SOGGA run on AgIn2Sn2 in Fmm2 finished: volume of the conventional unit cell = 466.4 Å³, number of atoms in the cell = 20